Calculated properties

r²SCAN + spin-orbit coupling run on SrBi₂ZrO₆ (R3), electrons in the conduction band finished: Seebeck coefficient at 600 K (doping 1e+18 per cm³) = -679 μV/K, Seebeck coefficient at 600 K (doping 1e+19 per cm³) = -481 μV/K, Seebeck coefficient at 600 K (doping 1e+20 per cm³) = -285 μV/K, Seebeck coefficient at 600 K (doping 1e+21 per cm³) = -104 μV/K
r²SCAN + spin-orbit coupling run on zincblende zinc(II) oxide, holes (remark: The undoped crystal's own electrons and holes change the coefficient by 10 μV/K or more up to 10¹⁸ per cm³ at 900 K, and the second set's often at heavier doping and lower temperature too. Those values hang on the gap, and on giving electrons and holes the same relaxation time. r2SCAN usually makes a gap too narrow. HSE06 gives these bands a gap of 2.39 eV) finished: Seebeck coefficient at 600 K (doping 1e+18 per cm³) = 762 μV/K, Seebeck coefficient at 600 K (doping 1e+19 per cm³) = 564 μV/K, Seebeck coefficient at 600 K (doping 1e+20 per cm³) = 367 μV/K, Seebeck coefficient at 600 K (doping 1e+21 per cm³) = 180 μV/K
r²SCAN + spin-orbit coupling run on In₂S₃ (indium sulphide) (Cmc2₁), holes finished: Seebeck coefficient at 600 K (doping 1e+18 per cm³) = 767 μV/K, Seebeck coefficient at 600 K (doping 1e+19 per cm³) = 568 μV/K, Seebeck coefficient at 600 K (doping 1e+20 per cm³) = 370 μV/K, Seebeck coefficient at 600 K (doping 1e+21 per cm³) = 175 μV/K